First-principles data

r2SCAN+U gives MnTi₃O₈ in P6₃mc, No. 186 a site moments (Mn) of 2.64 μB.

r2SCAN+rVV10 predicts that Rb3Ac3NpS8 in R-3m has a site moments (Np) of 2.96 μB.

r2SCAN+U+rVV10 gives KVCl₄ in I-4, No. 82 a site moments (V) of 1.66 μB.

r²SCAN gives MgZrCo₄ in F-43m, No. 216 a site moments (Mg) of -0.07 μB, a site moments (Zr) of -0.42 μB and a site moments (Co) of 1.64 μB.